r²SCAN predicts that AgCrSnSe2S2 (Imm2) (remark: without LO-TO splitting) has a highest phonon wavenumber at q = 0 (without LO–TO splitting) of 337 cm-1.

r²SCAN gives Cu<sub>2</sub>PdSi (copper palladium silicide) (No. 63) a hyperbolic window width of 0.00 eV and an absorptive part ε<sub>2</sub> of the interband dielectric function averaged from 800 to 2500 nm of 42.